When scheelite-type CaMoO4 in I41/a (+1% biaxial strain in the (110) plane) is calculated with MACE-MPA-0 (machine-learned potential), the lowest zone-center optical phonon frequency (negative if imaginary) is 104.0 cm⁻¹.
We ran r²SCAN on tetragonal ScAgPdIn in I-4m2, #119 (on the lattice of ScIrPdIn) and found that its lowest zone-center optical phonon frequency (negative if imaginary) is 109.4 cm⁻¹.
When tetragonal BeZnSi2Sb4 in I-4, #82 is calculated with PBEsol, the lowest zone-center optical phonon frequency (negative if imaginary) is 64.26 cm⁻¹.
When Rb2MgCdAs2 in P-4m2 is calculated with r²SCAN, the lowest zone-center optical phonon frequency (negative if imaginary) is 68.67 cm⁻¹, the average lattice thermal conductivity at room temperature is 2.431 W/m-K, the κph(300 K) perpendicular to the c axis is 3.130 W/m-K, the c-axis lattice thermal conductivity at room temperature is 1.034 W/m-K and the isotropic average of the lattice thermal conductivity tensor at room temperature in the absence of isotopic disorder is 2.449 W/m-K.
When trigonal KInS2 in P3m1, #156 is calculated with AM05, the lowest zone-center optical phonon frequency (negative if imaginary) is 66.16 cm⁻¹.
We ran SevenNet-0 (machine-learned potential) on MoNbNi in Ima2 and found that its lowest zone-center optical phonon frequency (negative if imaginary) is 85.94 cm⁻¹.
When monoclinic In2AlP2N in Cm, #8 is calculated with PET-OMat-S (machine-learned potential), the lowest zone-center optical phonon frequency (negative if imaginary) is 80.16 cm⁻¹, the average lattice thermal conductivity at room temperature is 20.54 W/m-K and the isotropic average of the lattice thermal conductivity tensor at room temperature in the absence of isotopic disorder is 20.60 W/m-K.
We ran PBEsol on tetragonal Ba2SrAg in P4mm, #99 and found that its lowest zone-center optical phonon frequency (negative if imaginary) is 35.59 cm⁻¹, its 300 K lattice-scattering resistivity in the basal plane is 61.12 micro-ohm cm, its phonon-induced electrical resistivity in the c direction at room temperature is 61.92 micro-ohm cm, its dimensionless electron–phonon coupling λel-ph is 0.397 and its electronic mean free path ℓ at room temperature is 5.407 nm.
We ran PBEsol on Sr2AuSi in Amm2 and found that its lowest zone-center optical phonon frequency (negative if imaginary) is 61.67 cm⁻¹, its dimensionless electron–phonon coupling λel-ph is 0.297 and its electronic mean free path ℓ at room temperature is 6.944 nm.
We ran r²SCAN on monoclinic Zr6Al3CN2 in C2/m, #12 and found that its lowest zone-center optical phonon frequency (negative if imaginary) is 114.3 cm⁻¹.
When trigonal CoAu3Ta4 in P-3m1, #164 is calculated with LDA, the lowest zone-center optical phonon frequency (negative if imaginary) is 39.48 cm⁻¹.
When rhombohedral Hf2CrN in R-3m, #166 is calculated with r²SCAN, the lowest zone-center optical phonon frequency (negative if imaginary) is 92.55 cm⁻¹.
When hexagonal Ti2Te in P63/mmc, #194 is calculated with rev-vdW-DF2, the lowest zone-center optical phonon frequency (negative if imaginary) is 78.16 cm⁻¹.
We ran PBEsol on Ga5AlSb5As in P3m1 and found that its lowest zone-center optical phonon frequency (negative if imaginary) is 28.78 cm⁻¹, its average lattice thermal conductivity at room temperature is 18.46 W/m-K, its κph(300 K) perpendicular to the c axis is 21.34 W/m-K and its isotropic average of the lattice thermal conductivity tensor at room temperature in the absence of isotopic disorder is 18.81 W/m-K.
We ran PBEsol on MgSc2Se4 in I-42m (on the lattice of MgAl2Se4) and found that its lowest zone-center optical phonon frequency (negative if imaginary) is 40.28 cm⁻¹, its mean electronic dielectric constant ε∞ is 6.670, its mean long-wavelength refractive index is 2.583 and its optical birefringence (extraordinary minus ordinary) is -0.044.
When cubic AgInC4N4 in P-43m, #215 is calculated with r²SCAN, the lowest zone-center optical phonon frequency (negative if imaginary) is 23.36 cm⁻¹, the mean electronic dielectric constant ε∞ is 2.177, the mean long-wavelength refractive index is 1.476 and the optical birefringence (extraordinary minus ordinary) is 0.000.